Computed values

GGA-PBEsol predicts that gallium(III) arsenide ((111) plane strained biaxially by -3%) has a Poisson's ratio from the Hill-averaged bulk and shear moduli of 0.279, a longitudinal sound speed in the polycrystalline material of 5.105 km s⁻¹, a transverse acoustic velocity v$_{T}$ in polycrystalline form of 2.829 km s⁻¹ and a Debye temperature derived from elastic moduli of 336.5 K. As measured, unstrained GaAs (F-43m) has a Poisson's ratio of 0.24, a transverse speed of sound of 3.35 km/s (300 K) and a Debye temperature of 362 K (273.2 K, calorimetric). As measured, unstrained GaAs (cubic, F-43m) has a longitudinal speed of sound of 5.2 km/s.
SCAN gives hexagonal boron nitride ((0001) plane strained biaxially by +3%) (remark: doubtful) an orientationally averaged effective hole mass (harmonic average) of 1.014 m0.
GW (G0W0@r2SCAN) gives Be2(BH4)F3 (P21) (start: r²SCAN) a theoretical band gap of 10.7 eV.
GGA-PBEsol gives AlCu$_{2}$Pt (No. 225) a formation enthalpy of -0.4 eV/atom.
r²SCAN gives BeLi$_{2}$Si (No. 166) a volume per atom of 14 Å^3/atom.
PET-OMAD-S+D3(BJ) (machine-learned potential) predicts that beta-cristobalite silicon dioxide (No. 122) ((001) plane strained biaxially by -1%) has an energy relative to the unstrained structure of 0.343 meV atom⁻¹ and an avg. in-plane stress (+ = tension) of -0.390 GPa.
r²SCAN gives As$_{4}$C$_{7}$U$_{8}$ (No. 10) a maximum on-site magnetic moment of 2.01 μ_B, a spontaneous magnetization of 0.00 T, a spin polarization ratio at the Fermi energy (absolute value) of 0.0 % and an energy of the lowest non-ferromagnetic order relative to the ferromagnetic state of -41 meV per magnetic atom.
PBE0@PBE gives TlYTe2 (R-3m) (on the lattice of KYTe2) a theoretical band gap of 1.7 eV.
r²SCAN gives MgPbS$_{2}$ (No. 166) a formation enthalpy of -1.1 eV/atom.
r2SCAN+rVV10 predicts that F$_{2}$O$_{5}$Te$_{3}$ (No. 4) has an energy above the convex hull of competing phases of 27 meV atom⁻¹.
r²SCAN predicts that As$_{3}$RbSi$_{3}$ (No. 36) (NSP calculation) has a volume per atom of 27 Å^3/atom.
r2SCAN+rVV10 predicts that cobalt monochloride (No. 225) has a density of 5.11 g/cm^3, an energy above the convex hull of competing phases of 489 meV atom⁻¹ and an atomisation energy per atom of 3.47 eV/atom.
r2SCAN+rVV10 predicts that CoLa$_{2}$Sn$_{4}$ (No. 38) has a magnetization M of 0.0 μB/atom.
GGA-PBEsol gives HZO (No. 7) (P = 5 GPa) (remark: doubtful) an orientationally averaged effective hole mass (harmonic average) of 2.095 m0.
evGW0 from PBE predicts that KMgP (No. 129) has a smallest direct gap from eigenvalue self-consistent GW0 of 2.98 eV.
GGA-PBE predicts that Ag$_{2}$CdTe$_{5}$Y$_{2}$ (No. 160) has a density of 5.76 g/cm^3, an energy above the convex hull of competing phases of 20 meV atom⁻¹ and an atomisation energy per atom of 3.44 eV/atom.